Calculated properties

PBE predicts that NaAgCl₂ (space group P3̄m1) has a volume of the conventional unit cell of 271.3 Å³ and a number of atoms in the cell of 12. PBEsol gives Mn₈CN (space group Fm3̄m) (remark: doubtful) a cell volume (Z = 4) of 406.0 Å³. PBE gives LiSrSeI (space group P63mc) a unit cell volume (8 atoms) of 260.0 Å³. r2SCAN gives ScOsB₂ (space group Pnma) a unit cell volume of 180.2 Å³ and a number of atoms in the cell of 16. vdW-DF-cx predicts that Cu (space group Fm-3m) has a conventional cell volume (4 atoms) of 45.47 Å³ and a volume per atom of 11.37 Å³. r2SCAN gives In₃GaP₄ (space group P3m1) a unit-cell volume of 389.6 Å³ and a number of formula units Z of 2. revTPSS gives fluorite-type AuAl₂ a unit cell volume of 216.6 Å³, a number of atoms in the cell of 12 and a volume per atom of 18.05 Å³. rev-vdW-DF2 predicts that ZrSiSe (space group P4/nmm) has a cell volume of 110.8 Å³ and a number of formula units Z of 2. LDA gives Sc2ZrAs2S2 (space group Pmmm) a unit cell volume of 141.5 Å³ and a number of atoms in the cell of 7. MACE-MPA-0 (machine-learned potential) predicts that Nb₂Mn₃Sn (space group R3̄m) has a unit cell volume (hexagonal axes, Z = 3) of 275.1 Å³. r2SCAN predicts that MnSi₂ (space group Fddd) has a unit cell volume (24 atoms) of 279.4 Å³. LDA predicts that Ga₂SeS (space group P6₃mc) has a volume of the conventional unit cell of 177.9 Å³, a number of formula units Z of 2 and a volume per atom of 22.24 Å³. PET-OMAD-S (machine-learned potential) gives CaAuAs (space group P6₃mc) a unit cell volume (Z = 2) of 130.7 Å³. PET-OMATPES (a learned potential that was trained on r2SCAN), at its own relaxed structure and not DFT's gives OsO2 (space group P42/mnm) a unit-cell volume (6 atoms) of 64.44 Å³ and a volume per atom of 10.74 Å³. GAM gives LaYMg₅Cd (space group P4/mmm) a unit-cell volume (Z = 1) of 200.8 Å³ and a volume per atom of 25.11 Å³. r2SCAN gives TlBa₂SmO₅ (space group Pnma) a conventional cell volume of 686.2 Å³, a number of formula units Z of 4 and a volume per atom of 19.06 Å³. PET-OMat-S+D3(BJ) (machine-learned potential) gives KAuBr₂ (space group R3̄m) (remark: doubtful: it relaxed to a cell whose proportions differ from the given one's by over 8%) a unit cell volume (hexagonal axes) of 515.3 Å³, a number of formula units Z of 3 and a volume per atom of 42.94 Å³. SevenNet-l3i5 (machine-learned potential) predicts that CoCu (space group P6̄m2) has a volume of the conventional unit cell (2 atoms) of 22.86 Å³. r2SCAN predicts that ZnGaAlS₄ (space group I4̄) has a cell volume of 292.3 Å³ and a number of atoms in the cell of 14. MACE-MPA-0 (machine-learned potential) gives TaNb₃N₄ (space group C2) a unit cell volume of 175.6 Å³ and a number of formula units Z of 2. r2SCAN+rVV10 gives NaCl-type LaTe a conventional cell volume (Z = 4) of 269.8 Å³. MACE-MPA-0 (machine-learned potential) gives H₂CdGeO₄ (space group Pm) a unit cell volume (Z = 1) of 75.52 Å³. GFN1-xTB (tight binding) predicts that Ag₆Cu (space group Fmmm) has a unit-cell volume (Z = 4) of 508.2 Å³. r2SCAN gives PdZrTe (space group P4/nmm) a unit-cell volume (Z = 2) of 129.2 Å³. optB88-vdW predicts that C54 TiGe2 (space group Fddd) has a unit cell volume (24 atoms) of 404.3 Å³ and a volume per atom of 16.85 Å³. r2SCAN+D3(BJ)-ATM gives RuPd₈ (space group I4/mmm) a unit cell volume of 267.1 Å³, a number of formula units Z of 2 and a volume per atom of 14.84 Å³. LDA predicts that IrCu (space group R-3m) has a volume of the unit cell (hexagonal axes) of 75.78 Å³ and a number of formula units Z of 3. PBEsol predicts that TiCoIrAl (space group Pmmm) has a volume of the unit cell (Z = 1) of 52.64 Å³. r2SCAN gives W₉C (space group Pmn2₁) a cell volume (80 atoms) of 1193 Å³ and a volume per atom of 14.91 Å³. r2SCAN+rVV10 gives CH₂BN (space group Pmm2) a unit cell volume of 76.00 Å³, a number of formula units Z of 2 and a volume per atom of 7.600 Å³. PET-OMat-S (machine-learned potential) predicts that SnSi₄Ge₄C (space group P1) has a unit cell volume (Z = 1) of 203.8 Å³. r2SCAN gives Li₆Mg₆In₆Te₁₇Se (space group P1) a volume of the conventional unit cell of 1197 Å³ and a number of formula units Z of 1.